1. ordered CsBr₀.₂₅Cl₀.₇₅ (Pm3̄m): r2SCAN+rVV10 shifted to the HSE06 gap onset of direct absorption at 10 per μm 6.47 eV, direct absorption at 589 nm 0.00 per μm, efficiency of an ideal solar cell 0.5 μm thick by direct absorption 0.0 %
2. K2HfSnTe4 (P2/m): r2SCAN+rVV10 shifted to the HSE06 gap onset of direct absorption at 10 per μm 1.52 eV, efficiency of an ideal solar cell 0.5 μm thick by direct absorption 5.3 %
3. KRb₂AsF₆ (Fm3̄m): r2SCAN shifted to the HSE06 gap onset of direct absorption at 10 per μm 5.97 eV, direct absorption at 589 nm 0.00 per μm, efficiency of an ideal solar cell 0.5 μm thick by direct absorption 0.0 %
4. Rb₂KLuCl₆ (rubidium potassium lutetium chloride) (Fm3̄m): r2SCAN+rVV10 shifted to the HSE06 gap onset of direct absorption at 10 per μm 6.97 eV, direct absorption at 589 nm 0.00 per μm, efficiency of an ideal solar cell 0.5 μm thick by direct absorption 0.0 %
5. Suzuki phase MgLi₆Br₈: r2SCAN shifted to the HSE06 gap onset of direct absorption at 10 per μm 6.89 eV, direct absorption at 589 nm 0.00 per μm, efficiency of an ideal solar cell 0.5 μm thick by direct absorption 0.0 %
6. zinc-blende BeSe (F4̄3m): r2SCAN shifted to the HSE06 gap onset of direct absorption at 10 per μm 5.66 eV, direct absorption at 589 nm 0.00 per μm, efficiency of an ideal solar cell 0.5 μm thick by direct absorption 0.0 %